Calculated properties

Nb2VAu (space group Ama2) (on the lattice of Nb2VRh) was studied in PBEsol+DMFT, where its electronic heat capacity coefficient γ equals 27.140 mJ/(mol K²). Co2NiGa4 (space group I4/mmm) was studied in r2SCAN meta-GGA, where its energy above hull equals 57 meV/atom, its cohesive energy equals 3.86 eV/atom, its states at Fermi level equals 0.43 per eV per atom, its unenhanced Sommerfeld coefficient equals 7.07 mJ/(mol K²) and its density equals 8.27 g/cm³. Within PBEsol+DMFT, Rh4Co (space group C2/m) is found to have an electronic heat capacity coefficient γ of 34.875 mJ/(mol K²). ThCoGa4 (space group Cmcm) was studied in r2SCAN meta-GGA, where its energy above hull equals 9 meV/atom, its cohesive energy equals 4.13 eV/atom, its states at Fermi level equals 0.40 per eV per atom, its unenhanced Sommerfeld coefficient equals 5.70 mJ/(mol K²), its density equals 8.94 g/cm³ and its formation energy with spin-orbit coupling equals -0.464 eV/atom. Y6MnSn2S14 (space group P3) was studied in r2SCAN meta-GGA, where its vibrational entropy (50 K) equals 69 J/(mol K), its vibrational entropy (100 K) equals 225 J/(mol K), its vibrational entropy (200 K) equals 506 J/(mol K), its vibrational entropy (298 K) equals 706 J/(mol K), its vibrational entropy (600 K) equals 1090 J/(mol K) and its vibrational entropy (1000 K) equals 1378 J/(mol K). Within PBEsol+DMFT, CuS (space group Fm-3m) is found to have an electronic heat capacity coefficient γ of 2.376 mJ/(mol K²). Within PBEsol+DMFT, CaRuNiGa2 (space group I-4m2) is found to have an electronic heat capacity coefficient γ of 3.130 mJ/(mol K²). Within PBEsol+DMFT, ZrTiFe2Ir2Ga2 (space group P-4m2) is found to have an electronic heat capacity coefficient γ of 2.592 mJ/(mol K²). SrCa3Rh8 (space group R3m) was studied in r2SCAN meta-GGA, where its energy above hull equals 12 meV/atom, its cohesive energy equals 4.69 eV/atom, its states at Fermi level equals 0.78 per eV per atom, its unenhanced Sommerfeld coefficient equals 22.1 mJ/(mol K²) and its density equals 7.95 g/cm³. Within PBEsol+DMFT, Lu3PdNi2 (space group P4/mmm) (-2% isotropic strain within the (100) plane) is found to have an electronic heat capacity coefficient γ of 8.214 mJ/(mol K²). Within r2SCAN meta-GGA, AgInS2 (space group P3m1) is found to have an entropy at 298.15 K of 155.76 J/(mol K). Within r2SCAN meta-GGA, CaBiCr2O8 (space group I-4m2) is found to have an energy above hull of 40 meV/atom, a cohesive energy of 4.93 eV/atom, a states at Fermi level of 0.27 per eV per atom, an unenhanced Sommerfeld coefficient of 7.6 mJ/(mol K²), a density of 4.81 g/cm³ and a formation energy with spin-orbit coupling of -2.048 eV/atom. Ba3Sr3Au4Al4O10 (space group R3) (element: Au) was studied in r²SCAN, harmonic, where its ratio of the lowest phonon gap's upper edge to its lower (1 if there is no gap) by r2SCAN equals 1.02, its zero-point energy by r2SCAN equals 53.8 meV per atom, its vibrational entropy at 298 K by r2SCAN equals 710 J/(mol K), its mean frequency of Au's vibrations by r2SCAN equals 53 cm⁻¹, its mean force constant of Au by r2SCAN equals 39 N/m and its root-mean-square displacement of Au along one axis at 0 K by r2SCAN equals 0.0434 Å. C48H27Si25 glass (mass density 2.115 g cm⁻³) was studied in r²SCAN+rVV10 (remark: a learned potential made the glass), where its vibrational entropy at 300 K equals 0.957 k_B per atom and its zero-point energy equals 164 meV/atom. Zr4IrGa (space group P4/mcc) was studied in r2SCAN meta-GGA, where its energy above hull equals 42 meV/atom, its cohesive energy equals 6.06 eV/atom, its states at Fermi level equals 1.09 per eV per atom, its unenhanced Sommerfeld coefficient equals 15.42 mJ/(mol K²), its density equals 8.46 g/cm³ and its formation energy with spin-orbit coupling equals -0.612 eV/atom. Within r2SCAN meta-GGA, RhHf3S6 (space group R-3) is found to have an energy above hull of 85 meV/atom, a cohesive energy of 5.77 eV/atom, a states at Fermi level of 0.32 per eV per atom, an unenhanced Sommerfeld coefficient of 7.5 mJ/(mol K²), a density of 7.03 g/cm³ and a formation energy with spin-orbit coupling of -1.537 eV/atom.